First-principles data

Se2S [C2, no. 5], temperature: 600, bands: hse06, carriers: holes, doping: 19 by strained cells' levels (r2SCAN, without spin-orbit coupling) -> deformation potential E_def of the valence band 1.3 eV
Ba2(CN2)F2 [Cmce, no. 64], temperature: 900, bands: hse06, carriers: holes, doping: 19 by strained cells' levels (r2SCAN, without spin-orbit coupling) -> deformation potential E_def of the valence band 2.4 eV
chalcopyrite lithium indium diselenide by strained cells' levels (r2SCAN, without spin-orbit coupling) -> deformation potential E_def of the valence band 1.0 eV
InSbTe3 [R3m, no. 160] by strained cells' levels (r2SCAN, without spin-orbit coupling) -> deformation potential E_def of the valence band 2.7 eV
CsGaSe3 [P21/c] by strained cells' levels (r2SCAN, without spin-orbit coupling) -> deformation potential E_def of the valence band 0.4 eV
AuSbTe [C2/c, no. 15], temperature: 300, bands: hse06, carriers: holes, doping: 19 by strained cells' levels (r2SCAN, without spin-orbit coupling) -> deformation potential E_def of the valence band 2.8 eV
Mg2CdZn2Te5 [I-4m2, no. 119] by strained cells' levels (r2SCAN, without spin-orbit coupling) -> deformation potential E_def of the valence band 2.3 eV